cubic NiLaO3 (space group Pm-3m) by r2SCAN → Curie-Weiss temperature θCW 817 K; vs measured: NiLaO3 (perovskite, R-3c): Curie-Weiss temperature -1780 K (metallic, weakly temperature-dependent susceptibility)
rhombohedral Ni5Ba6O15 (space group R32) by r²SCAN+U → Curie-Weiss temperature θCW -1.1 K
Sr2MnSnO6 (space group Fm-3m) by r²SCAN+U → Curie-Weiss temperature θCW -61 K
orthorhombic Al2MnTeO8 (space group Cmmm) by r²SCAN+U → Curie-Weiss temperature θCW -21 K
monoclinic CoTi2O10P2 (space group P2_1/c) by r²SCAN+U → Curie-Weiss temperature θCW -0.51 K
YTiO3 (space group Cc) by r²SCAN+U → Curie-Weiss temperature θCW -0.90 K; vs measured: YTiO3 (Pnma): Curie-Weiss temperature 33 K (magnetic susceptibility)
monoclinic CuPb5Br12 (space group C2/m) by r²SCAN+U+rVV10 → Curie-Weiss temperature θCW -0.068 K
NiSbBO5 (space group C2/c) by r²SCAN+U → Curie-Weiss temperature θCW -7.1 K
triclinic C2H14F4N2O2V (space group P-1) by r²SCAN+U+rVV10 → Curie-Weiss temperature θCW 0.11 K
rhombohedral Mn3GeI8 (space group R-3m) by r²SCAN+U+rVV10 → Curie-Weiss temperature θCW -2.0 K
RbSrCrF6 (space group Imma) by r²SCAN+U → Curie-Weiss temperature θCW 4.5 K
orthorhombic MgGdRbTe3 (space group Cmcm) by r²SCAN+rVV10 → Curie-Weiss temperature θCW -8.1 K
monoclinic Li2CrCO7P (space group P2_1) by r²SCAN+U → Curie-Weiss temperature θCW -6.4 K
TiFeGe2 (space group P4/nmm) by r2SCAN → Curie-Weiss temperature θCW 1680 K
triclinic Ta2CrO5N (space group P1) by r²SCAN+U → Curie-Weiss temperature θCW -17 K
monoclinic Fe2O5P (space group C2/c) by r²SCAN+U → Curie-Weiss temperature θCW 125 K